DFT results

HSE06@PBE predicts that PbFCl-type CaFCl ((001)-plane biaxial strain: +1.5%) has a calculated smallest direct gap of 7.341 eV.
WC predicts that LuCdGe (P63mc) (remark: doubtful: it includes the strain energy of another functional's geometry) has a formation energy of -0.4 eV/atom.